Calculated properties

When BaSr2NiO4 (barium strontium nickel oxide) (C2/c, no. 15) is calculated with r²SCAN, the lowest zone-center optical phonon frequency (negative if imaginary) is -327.2 cm⁻¹. We ran r2SCAN with HSE06 band edges on a missing Cu atom in NaCuTiS3 (sodium copper titanium sulfide) (Pnma, no. 62) (under the most favorable growth conditions for the defect) (remark: further charges may be stable) and found that its E_form (EF at midgap) is 0.07 eV.